Calculated properties

According to r2SCAN's bands fitted to HSE06's (with spin-orbit coupling), KGaSb4 (Pnma) (temperature: 600, bands: hse06, carriers: electrons, doping: 19) has an input bandgap (HSE06+SOC) of 0.71 eV.